PBE gives WC-type MoN (P-6m2) a unit-cell volume of 20.47 Å³ and a number of formula units Z of 1.
r2SCAN+rVV10 gives BiAu2Pd5 (I4/mmm) a unit-cell volume (16 atoms) of 263.7 Å³.
PBE predicts that Hf2GeSiO8 (Cmmm) has a unit-cell volume (24 atoms) of 259.1 Å³.
rVV10 predicts that Sn3GeO4 (Cm) has a unit-cell volume (16 atoms) of 286.2 Å³.
PBEsol predicts that LiK2Rb3P2 (R-3m) has a unit-cell volume (hexagonal axes) of 752.2 Å³ and a number of formula units Z of 3.
HSE06 predicts that GaTi2LaC (P4/mmm) (remark: doubtful) has a unit-cell volume (5 atoms) of 96.39 Å³.
r2SCAN+U predicts that MnLuO3 (Pnma) has a unit-cell volume of 220.2 Å³, a number of formula units Z of 4 and a volume per atom of 11.01 Å³.
PET-OMat-S (machine-learned potential) gives TiHfC2 (P63mc) a unit-cell volume of 112.2 Å³ and a number of formula units Z of 2.
SevenNet-0 (machine-learned potential) gives Al4MnY2Ge2 (I4/mmm) a unit-cell volume (Z = 2) of 344.2 Å³ and a volume per atom of 19.12 Å³.
r2SCAN+rVV10 predicts that MgCdSe2 (P-4m2) has a unit-cell volume of 108.7 Å³ and a number of atoms in the cell of 4.
HSE06 predicts that Cd3Be2S4Se (R3m) has a unit-cell volume (hexagonal axes, Z = 3) of 641.3 Å³.
r2SCAN+U predicts that VSr2F6 (P21/c) has a unit-cell volume of 270.9 Å³, a number of atoms in the cell of 18 and a volume per atom of 15.05 Å³.
r2SCAN gives AlGaAg2S4 (I-4) a unit-cell volume of 341.6 Å³ and a number of formula units Z of 2.
SevenNet-l3i5 (machine-learned potential) predicts that TiSi3O8 (C222) has a unit-cell volume (24 atoms) of 227.3 Å³.
r2SCAN predicts that Pd4S (P-421c) has a unit-cell volume (10 atoms) of 149.2 Å³.
r2SCAN+D3(BJ) gives Sb2As2Te3 (Pm) a unit-cell volume (14 atoms) of 403.7 Å³ and a volume per atom of 28.84 Å³.